Calculated properties

LuGaO3 (R-3)
functional: r²SCAN
unit cell volume (hexagonal axes): 345.3 Å³
number of atoms in the cell: 30

Ag₃PTe₄ (Pmn2₁)
functional: PET-OMAD-S (machine-learned potential)
cell volume: 470.0 Å³
number of atoms in the cell: 16